| crystal | symmetry | system | theory | result |
|---|---|---|---|---|
| tetragonal ordered GaSb0.5P0.5 | P-4m2, no. 115 | - | hybrid DFT (HSE06) | calculated band gap 0.8 eV |
| orthorhombic Ra3SiO | Pnma, no. 62 | temperature: 300 | r2SCAN+rVV10 | largest eigenvalue of κ_lat (r2SCAN, phonon BTE, T = 300 K) 1.17 W m⁻¹ K⁻¹; Tr(κL)/3 of the isotopically pure material at 300 K (BTE, r2SCAN functional) 1.11 W m⁻¹ K⁻¹; mean relative phonon linewidth at 300 K (dispersion-corrected r2SCAN) 5.3 %; relative coherence contribution to the lattice thermal conductivity at 300 K (dispersion-corrected r2SCAN) 20 %; Γ_4ph/Γ_total of heat-carrying phonons at 300 K (r2SCAN, BTE) 11 %; phonon mean-free-path at a normalised accumulated thermal conductivity of 0.5 at 300 K (Peierls–Boltzmann equation, r²SCAN) 9.8 nm |
| In2S3 | R-3m | sheet, 2 layers | r2SCAN+D3(BJ) | energy of cleavage 0.3 J/m2 |
| SrC4O4 | I-4m2 | - | PBEsol, on the structure from r2SCAN, of the electrons alone, at long wavelengths | n (PBEsol) 1.743; optical birefringence from the PBEsol functional 0.404 |